DFT results

Q: What does HSE06 with spin–orbit coupling give for SrSn<sub>3</sub>Se<sub>4</sub> in Pm?
A: The undoped conductivity over relaxation time (best conducting, 600 K) is 0.0020 ×10¹⁸ per Ω m s, the undoped conductivity over relaxation time (best conducting, 900 K) is 0.058 ×10¹⁸ per Ω m s, the undoped conductivity over relaxation time (second, 600 K) is 0.0015 ×10¹⁸ per Ω m s, the undoped conductivity over relaxation time (second, 900 K) is 0.040 ×10¹⁸ per Ω m s, the undoped conductivity over relaxation time (third, 600 K) is 0.00044 ×10¹⁸ per Ω m s and the undoped conductivity over relaxation time (third, 900 K) is 0.012 ×10¹⁸ per Ω m s.